{"compound": "HfO7Si2V", "space_group": "C2, #5", "system": "3 GPa", "method": "BEEF-vdW", "atomic volume [A^3/atom]": 11.7}
{"compound": "In4NiPr", "space_group": "Cmcm, #63", "method": "r2SCAN", "bulk modulus B [GPa]": 74}
{"compound": "double perovskite bismuth nickel manganese oxide", "space_group": "P21/c, #14", "method": "r2SCAN+U", "average spin moment per Ni atom including induced moments [μB]": 2, "average spin moment per Mn atom including induced moments [μB]": 3}
{"compound": "Fe3PtTa2", "space_group": "P63/mmc, #194", "method": "r2SCAN", "avg. Bader vol. (Ta) [Å3]": 15.1, "avg. Bader vol. (Fe) [Å3]": 12.0, "avg. Bader vol. (Pt) [Å3]": 19.6}
{"compound": "CaGeZn", "space_group": "P-6m2, #187", "system": "n-type carriers", "method": "r2SCAN+SOC", "remark": "The undoped crystal's own electrons and holes change the coefficient by 10 μV/K or more up to 10²¹ per cm³ at 300 K, up to 10²¹ at 600 K and up to 10²¹ at 900 K, and the second set's often at heavier doping and lower temperature too. Those values, of which some even have their sign reversed, hang on the overlap, and on giving electrons and holes the same relaxation time. r2SCAN can close a real gap. HSE06 gives these bands no gap", "Seebeck coefficient α for a doping density of 1e+18/cm³ at 300 K [uV/K]": -10, "Seebeck coefficient α for a doping density of 1e+19/cm³ at 300 K [uV/K]": -10, "Seebeck coefficient α for a doping density of 1e+20/cm³ at 300 K [uV/K]": -10}
{"compound": "Cl10CoW2", "space_group": "Cc, #9", "method": "r2SCAN+U+rVV10 and HSE06", "remark": "signs depend on the cell's orientation", "piezoelectric matrix element e31 (stress-charge form) [C m⁻²]": -0.01, "piezoelectric matrix element e32 (stress-charge form) [C m⁻²]": -0.01, "piezoelectric matrix element e33 (stress-charge form) [C m⁻²]": 0.00, "piezoelectric matrix element e35 (stress-charge form) [C m⁻²]": 0.00}
{"compound": "BaBr6CeTl", "space_group": "P-31c, #163", "method": "r2SCAN+U", "saturation magnetic polarisation Js [T]": 0.031}
{"compound": "C14H8CuN4S2", "space_group": "C2/c, #15", "method": "r2SCAN+rVV10", "convex hull distance ΔE_hull [meV per atom]": 228, "cohesive energy [eV atom⁻¹]": 5.32, "calculated density [g/cm³]": 1.81}
{"compound": "phospham", "space_group": "P212121, #19", "method": "HSE06", "calculated band gap Eg [eV]": 6.27}
{"compound": "PtSnSrZn2", "space_group": "Imm2, #44", "method": "r2SCAN", "remark": "metallic, and in good metals electrons carry most of the heat", "Pugh ratio (K/G)": 2.78, "longitudinal acoustic velocity [km/s]": 3.48, "shear-wave speed cs [km/s]": 1.71, "average speed of sound [km/s]": 1.93, "Debye characteristic temperature [K]": 205, "minimum lattice thermal conductivity [W m-1 K-1]": 0.49}
{"compound": "Fe4PdW", "space_group": "F-43m, #216", "method": "r2SCAN", "local magnetic moment on W [μB]": -1.08, "local magnetic moment on Fe [μB]": 2.51, "local magnetic moment on Pd [μB]": 0.11}
{"compound": "Ba2BiCa2OSb", "space_group": "I4mm, #107", "method": "r2SCAN+SOC", "remark": "The undoped crystal's own electrons and holes change the coefficient by 10 μV/K or more up to 10¹⁹ per cm³ at 600 K and up to 10¹⁹ at 900 K, and the second set's often at heavier doping and lower temperature too. Those values hang on the gap, and on giving electrons and holes the same relaxation time. r2SCAN usually makes a gap too narrow. HSE06 gives these bands a gap of 0.39 eV", "electrical conductivity per relaxation time σ/τ of the undoped material at 300 K [×10¹⁸ per Ω m s]": 0.010, "electrical conductivity per relaxation time σ/τ of the undoped material at 600 K [×10¹⁸ per Ω m s]": 0.28, "electrical conductivity per relaxation time σ/τ of the undoped material at 900 K [×10¹⁸ per Ω m s]": 1.0}
{"compound": "Ba2GaPPt6", "space_group": "R-3m, #166", "method": "r2SCAN", "shear elastic modulus [GPa]": 30.7, "E [GPa]": 84.9, "Poisson's ratio σ": 0.38, "calculated density [g/cm³]": 12.2, "bulk modulus (K) [GPa]": 121, "A^U": 0.50}
{"compound": "purpurite (manganese(III) phosphate)", "method": "r2SCAN+U", "electron occupation of the 3d subshell per manganese atom": 4.9, "barycentre of the filled part of the Mn 3d band referenced to the valence band edge Ev [eV]": -3.44, "electron occupation of the 3p subshell per phosphorus atom": 1.0, "barycentre of the filled part of the P 3p band referenced to the valence band edge Ev [eV]": -5.69, "electron occupation of the 2p subshell per oxygen atom": 5.0, "barycentre of the filled part of the O 2p band referenced to the valence band edge Ev [eV]": -3.47}
{"compound": "LaNi2Sb2", "space_group": "P4/nmm, #129", "method": "r2SCAN", "average Bader charge of La [e]": 1.54, "average Bader charge of Ni [e]": -0.40, "average Bader charge of Sb [e]": -0.36}
{"compound": "Zr2FePdBi2", "space_group": "I-42d", "method": "r2SCAN", "electron occupation of the 4d subshell per zirconium atom": 3.1, "barycentre of the filled part of the Zr 4d band referenced to the valence band edge Ev [eV]": -1.99, "electron occupation of the 3d subshell per iron atom": 7.1, "barycentre of the filled part of the Fe 3d band referenced to the valence band edge Ev [eV]": -0.94, "electron occupation of the 4d subshell per palladium atom": 9.2, "barycentre of the filled part of the Pd 4d band referenced to the valence band edge Ev [eV]": -4.03}